First-principles data

triclinic CoBaP2O7 in #2
functional: r²SCAN+U shifted to the HSE06 gap
refractive index at 589 nm (at 12° from b): 1.69
refractive index at 589 nm (at 24° from c): 1.70
refractive index at 589 nm (at 31° from a): 1.71

monoclinic UKCs2S4 in #10
functional: r²SCAN+rVV10
energy above hull: 21 meV/atom
cohesive energy: 4.19 eV/atom
density: 4.40 g/cm³
formation energy with spin-orbit coupling: -1.606 eV/atom

non-crystalline Ge28Sb14Te34Se24 (at.%)
functional: r²SCAN+rVV10
remark: a learned potential made the glass; its conductivities tend to be high
Cahill-Pohl minimum thermal conductivity at 300 K: 0.27 W/(m K)
Cahill-Pohl minimum thermal conductivity at high temperature: 0.27 W/(m K)
longitudinal speed of sound: 2.36 km/s
transverse speed of sound: 1.29 km/s

rhombohedral Ga4CdAs4Se in #160, Li-on-Cd substitution, in the growth regime where the defect forms most readily
functional: r²SCAN with HSE06 band edges
formation energy with Fermi level at valence band top (charge 0): 0.68 eV
formation energy with Fermi level at valence band top (charge -1): 0.72 eV

rhombohedral TeS2 in #166, +3.6% axial strain in the [11-20] direction
functional: r²SCAN+D3(BJ)
lowest optical phonon at the zone centre (negative if imaginary): -33.90 cm⁻¹

monoclinic RhCa3C4 in #12
functional: PBEsol
lowest optical phonon at the zone centre (negative if imaginary): 65.96 cm⁻¹

orthorhombic CuCo3Ti4 in #47
functional: r²SCAN+SOC
spin magnetisation: 0.18 T

monoclinic NbCrS5 in #11
functional: r²SCAN+rVV10
remark: metallic, and in good metals electrons carry most of the heat
bulk over shear modulus: 1.45
longitudinal sound speed: 4.61 km/s
transverse sound speed: 2.76 km/s
mean sound speed: 3.06 km/s
Debye temperature: 343 K
minimum lattice thermal conductivity: 0.80 W/(m K)

ScIrGa2 in Cmcm, at 3 GPa
functional: r²SCAN
volume: 16.3 Å³/atom

CaC2As2 in Pm
functional: r²SCAN
formation energy: -0.46 eV/atom

orthorhombic Ir2Te3 in #60, 193Ir Mössbauer effect
functional: r²SCAN
isomer shift against Ir metal (Ir): -0.66 mm/s

cubic RhMn in #221
functional: r²SCAN
shear modulus: 64.3 GPa
Young's modulus: 172 GPa
Poisson ratio: 0.34
density: 9.38 g/cm³
hydrostatic bulk modulus: 174 GPa
universal anisotropy index: 2.9